DFT results

Task: estimate the r²SCAN result for Rb$_2$SrTi$_2$O$_6$ (space group I4/mmm).
Answer: E$_f$ -2.94 eV atom⁻¹

Task: estimate the r²SCAN+rVV10 result for the tetragonal MoO$_2$(100)/wurtzite-derived Zn$_2$PN$_3$(100) interface (remark: this method failed a lab check: work of separation).
Answer: W$_{sep}$ 0.851 J m⁻²

Task: estimate the r²SCAN result for Rb2EuP2O7 (space group C2/c).
Answer: total magnetic moment per atom 0.58 Bohr magnetons per atom

Q: What does r²SCAN+rVV10 give for Cs$_2$CeBr$_4$Cl$_2$ (space group C2/m) (calculated at 300 K)?
A: The 50% thermal conductivity accumulation frequency is 27 1/cm and the 90% thermal conductivity accumulation frequency is 199 1/cm.

Task: estimate the N12 result for B$_2$NP (space group P3m1).
Answer: computed band gap E$_g$ 0.33 eV

Q: What does r²SCAN give for CaYMgAg (space group P4mm)?
A: The perceptual lightness L* is 75, the CIE 1976 a* coordinate is 5, the b* is 0.00 and the C* (CIELAB color) is 5.

Task: estimate the PET-OMat-S (machine-learned potential) result for Mg$_2$NiCu (space group Fm$\bar{3}$m).
Answer: cell volume per atom 14.7 Å^3/atom

Task: estimate the r²SCAN result for Mg$_6$Ir$_2$Zn (space group P4$_2$/mnm).
Answer: unscreened intraband plasma energy 3.87 eV, lowest bare plasma energy over all polarisations 3.40 eV, lowest plasmon energy 14.77 eV, plasmonic quality factor −ε$_1$/ε$_2$ at 633 nm 0.35, solar-weighted absorptance of an optically thick sample 36 % and visible light transmittance of a 10 nm film 29 %

Q: What does r²SCAN give for WP$_2$ (space group Cmc2$_1$)?
A: The temperature coefficient of resistance (TCR) at 300 K is 0.42 % per K, the ρ(77 K) is 3.0 uOhm cm, the electrical resistivity ρ at 300 K of a 8 nm wire oriented along the most favourable of the three axes is 60 uOhm cm, the current-weighted MFP at 300 K is 17 nm, the τ$_{Drude}$ (300 K) is 26 fs and the electronic thermal conductivity LσT at 300 K (Wiedemann–Franz) is 22 W/(m·K).

Task: estimate the r²SCAN+rVV10 result for PtPS (space group Pbcn) (remark: elastically unstable).
Answer: C$_{44}$ 97.3 GPa, C$_{55}$ -0.9 GPa and C$_{66}$ 3.8 GPa

Task: estimate the r²SCAN result for Ca$_2$InSbO$_6$ (space group C2/m) ((100) biaxial strain, ε = -0.8%).
Answer: static relative permittivity 28.2

Task: estimate the r²SCAN+rVV10 result for La$_3$ZnN (space group Pnma).
Answer: ρλ product along the least favorable axis 63.6 ×10⁻¹⁶ Ω m²

Q: What does r²SCAN give for BaMgMnS$_3$ (space group Cmcm) (calculated at 300 K)?
A: The cutoff frequency for 50% of the phonon heat transport in 100 nm grains is 72 1/cm and the cutoff frequency for 90% of the phonon heat transport in 100 nm grains is 196 1/cm.

Task: estimate the r²SCAN result for Zn$_4$SeSPo$_2$ (space group I$\bar{4}$).
Answer: lowest zone-center optical phonon frequency (negative if imaginary) 52.37 1/cm

Task: estimate the r²SCAN+U result for MnGaIrO$_6$ (space group C2/c).
Answer: principal EFG component V$_{zz}$ at the Ga site 1.35 ×10²¹ V/m² and EFG asymmetry (Ga) 0.71

Task: estimate the r²SCAN result for Ba2Cu2US5 (space group C2/m, no. 12) (at 300 K).
Answer: κ$_L$ along a 1.8 W/(m·K), κ$_L$,b 2.9 W/(m·K) and lattice part of the thermal conductivity along c 2.0 W/(m·K)